| Crystal | Symmetry | System | Theory | Four-phonon scattering rate of heat-carrying phonons normalized to their total rate at 300 K (Boltzmann equation, r2SCAN functional) [%] | Mean free path above which phonons carry half of the heat at 300 K (Boltzmann transport, r²SCAN) [nm] | Fraction of bulk lattice thermal conductivity retained at a grain size of 50 nm at 300 K (r2SCAN) [%] |
|---|---|---|---|---|---|---|
| NaBeSb | P63/mmc | temperature: 300, grain: 50 | r2SCAN meta-GGA | 26 | 33.9 | 57 |